Simulation summary

Task: estimate the DFT (PBEsol) result for CaSO4 in Cmcm, orthorhombic.
Answer: frequency of the lowest Γ-point optical mode (negative values denote imaginary frequencies) -37.27 1/cm

Task: estimate the r2SCAN+rVV10 result for Al3Si4Sb3 in P3, trigonal.
Answer: density ρ 3.64 g/cm³ and energy of cohesion 3.95 eV per atom

Task: estimate the DFT (r2SCAN) result for Ba4Mn6BiSbAs6 in P4mm, tetragonal.
Answer: theoretical bandgap 0.0 eV

Task: estimate the r2SCAN+rVV10 result for β-FeSe in P4/nmm, tetragonal (calculated at 300 K).
Answer: third-order force as a percentage of the second-order force for classical thermal displacements 21, 4ph percentage of the scattering rate of heat-carrying modes 35 and Wigner coherence term as a percentage of total κ_L 1

Q: What does r2SCAN+rVV10 give for CsAlTe2 in C2/c, monoclinic?
A: The mean atomic volume is 40 Å³ per atom.

Q: What does DFT (r2SCAN) give for SrIn5Ga in P4/mmm, tetragonal?
A: The Bader volume averaged over Sr sites is 19.4 Å³, the Bader volume averaged over In sites is 29.7 Å³ and the Bader volume averaged over Ga sites is 21.4 Å³.

Q: What does DFT (PBEsol) give for Rb2TaNbO6 in Amm2, orthorhombic?
A: The frequency of the lowest Γ-point optical mode (negative values denote imaginary frequencies) is -25.38 1/cm, the ⟨ε_∞⟩ is 5.529 and the directionally averaged long-wavelength refractive index is 2.351.

Task: estimate the r2SCAN with HSE06 band edges result for Mg on the La site in La6WO12 in R-3, rhombohedral (at the defect's most favorable μ limit).
Answer: formation energy with the Fermi level at midgap 1.16 eV

Q: What does r2SCAN with HSE06 band edges give for Tb on Ca's site in CaAl4S7 in Pmn21 (in the growth that favours it most)?
A: The formation energy at the VBM for charge state +1 is -2.05 eV, the formation energy at the VBM for charge state 0 is 1.50 eV and the formation energy at the VBM for charge state -1 is 5.44 eV.

Q: What does r2SCAN + SOC give for holes in CoSi3P3 in P21 (remark: The undoped crystal's own electrons and holes change the coefficient by 10 μV/K or more up to 10¹⁸ per cm³ at 900 K, and the second set's often at heavier doping and lower temperature too. Those values hang on the gap, and on giving electrons and holes the same relaxation time. r2SCAN usually makes a gap too narrow)?
A: The 300 K Seebeck coefficient when doped to 1e+18 carriers per cubic centimeter is 654 μV K⁻¹, the 300 K Seebeck coefficient when doped to 1e+19 carriers per cubic centimeter is 456 μV K⁻¹, the 300 K Seebeck coefficient when doped to 1e+20 carriers per cubic centimeter is 264 μV K⁻¹ and the 300 K Seebeck coefficient when doped to 1e+21 carriers per cubic centimeter is 95 μV K⁻¹.

Q: What does DFT (r2SCAN) give for PrBiCu2O2S2 in P4mm, tetragonal?
A: The electron effective mass m* is 0.31 m_e.

Task: estimate the DFT (LDA) result for LiBaN in P4_2/mmc, tetragonal.
Answer: frequency of the lowest Γ-point optical mode (negative values denote imaginary frequencies) 92.42 1/cm

Task: estimate the a search for surface states (r2SCAN) result for rhombohedral Al4C3 in R-3m.
Answer: theoretical extension of empty surface states into the gap from the conduction band edge 0.09 eV, theoretical intrusion of filled surface bands into the bulk gap 0.00 eV and theoretical energy range of the band gap covered by surface states 0.09 eV

Q: What does DFT (r2SCAN) give for SrLaRh5As2 in P4/mmm, tetragonal?
A: The E_f is -0.7 eV per atom.

Q: What does DFT (r2SCAN) give for Na5BiO5 in C2/m, monoclinic?
A: The Bi 6s electron count per atom (filled states) is 1.0, the Bi 6s-band center vs. VBM (occupied states) is -8.04 eV, the Bi 6p electron count per atom (filled states) is 1.2, the Bi 6p-band center vs. VBM (occupied states) is -3.08 eV, the O 2p electron count per atom (filled states) is 5.2 and the O 2p-band center vs. VBM (occupied states) is -1.07 eV.

Task: estimate the DFT (r2SCAN) result for S on the C site in TiTaAlC in P-6m2, hexagonal (substituted fraction x = 1/8).
Answer: substitution energy E_sub 1.3 eV

Task: estimate the DFT (PBEsol) result for MnNi2In3 in P4/mmm, tetragonal.
Answer: electronic DOS in a window of about ±0.4 eV centered on the Fermi energy 0.543 states/eV per atom, frequency of the highest optical mode at Γ in the computed cell 201.5 1/cm and highest spin moment of any atom 3.189 μ_B

Q: What does DFT (r2SCAN) give for Ca5V3O12(O2) in P6_3/m, hexagonal?
A: The 3d-projected local density of states at the Fermi level per eV per calcium atom is 0.010, the 3d-projected local density of states at the Fermi level per eV per vanadium atom is 0.001 and the 2p-projected local density of states at the Fermi level per eV per oxygen atom is 0.073.

Q: What does PET-OMat-S (machine-learned potential) give for Nb2RuCo in P4/mmm, tetragonal?
A: The elastic stiffness c44 is 65.50 GPa, the Poisson's ratio (Voigt–Reuss–Hill average) is 0.407, the v_L (polycrystal) is 5.179 km s⁻¹, the transverse sound velocity v_t of the polycrystalline aggregate is 2.048 km s⁻¹ and the Debye temperature Θ_D from the average sound velocity is 278.1 K.

Task: estimate the r2SCAN+rVV10 result for Na2Gd2Sb2Se9 in C2/m, monoclinic.
Answer: bulk modulus B 34 GPa

Task: estimate the DFT (r2SCAN) result for SrIrCu2 in R-3m, rhombohedral.
Answer: ε″ (interband, 0.5 eV) 15, ε″ (interband, 0.75 eV) 16, ε″ (interband, 1 eV) 27, ε″ (interband, 1.25 eV) 23, ε″ (interband, 1.5 eV) 19 and ε″ (interband, 2 eV) 16

Q: What does DFT (r2SCAN) give for CaTaSbO6 in P-31c, trigonal (calculated at 600 K)?
A: The third-order force as a percentage of the second-order force for classical thermal displacements is 20, the 4ph percentage of the scattering rate of heat-carrying modes is 10 and the Wigner coherence term as a percentage of total κ_L is 14.

Q: What does DFT (r2SCAN) give for CaHf2Pd3 in P4/mmm, tetragonal?
A: The width of the energy range where the principal components of Re ε differ in sign is 0.00 eV and the absorptive part ε_2 of the interband dielectric function averaged from 800 to 2500 nm is 27.

Q: What does DFT (r2SCAN) give for titanium silicon tantalum oxide glass (Ti0.44Si0.33Ta0.23O2.115) (remark: a learned potential made the glass)?
A: The static dielectric constant is 11.987.